Co6Cu (R-3m) by WC (remark: another spin order may be lower) => total spin moment 9.47 μB per formula unit
Ca2DyS3 (P-3m1, no. 164) by DFT-HSE06 (remark: another spin order may be lower) => net magnetic moment 4.09 μB per formula unit
TiAs2O7 (titanium pyroarsenate) (P21/c, no. 14) by DFT-r2SCAN => total spin moment per formula unit 0.00 μB
Y4VP2Se (P2/m) by DFT-PBEsol (remark: another spin order may be lower) => magnetic moment 3.83 μB/formula unit
CuIn2PSe2 (I-4m2, no. 119) by r²SCAN+rVV10 => magnetic moment per formula unit 0.00 μB
α-sodium azide by DFT-r2SCAN => M_tot per f.u. 0.00 μB
Ni4O5 (C2/m, no. 12) by PBE+U (remark: the magnetic order is undecided) => magnetic moment 0.00 μB per formula unit
CoFe (Cmmm, no. 65) by DFT-PBEsol => M_tot per f.u. 4.35 μB
Fe2CoB2 (Immm) by DFT-PBEsol => total spin moment 3.81 μB per formula unit
Bi4In2S9 (P-3c1, no. 165) by r²SCAN+rVV10 => M_tot per f.u. 0.00 μB
Li2ZnSnS4 (Pc, no. 7) by DFT-r2SCAN => magnetic moment 0.00 μB/formula unit
GaTeCl (Pnnm, no. 58) by r²SCAN+rVV10 => magnetic moment per formula unit 0.00 μB
CoNiSi2 (R3, no. 146) by DFT-r2SCAN => magnetic moment per formula unit 0.00 μB
BaPdAl (Pbcm, no. 57) by DFT-r2SCAN => total magnetic moment 0.00 μB per formula unit
CaCuAs2O7 (P21/c) by DFT-r2SCAN => total magnetic moment per formula unit 0.00 μB
Ca2V3O8 (C2/m) by r²SCAN+rVV10 (remark: the magnetic order is undecided) => total magnetization 3.00 μB per formula unit